Simulation summary

Formula	Space group	Functional	Result
YHf2NbO8	Cm	r2SCAN	unit-cell volume (24 atoms) 282.0 Å³; volume per atom 11.75 Å³
Zn3Bi2S2Cl8	C2/m	r2SCAN+D3(BJ)	unit-cell volume (Z = 2) 709.0 Å³